Simulation summary

r2SCAN+rVV10 shifted to the HSE06 gap predicts that LiH2SI in Pmma has an a-axis refractive index at 589 nm of 1.84, a b-axis refractive index at 589 nm of 1.96 and a RI at 589 nm (along c) of 2.05.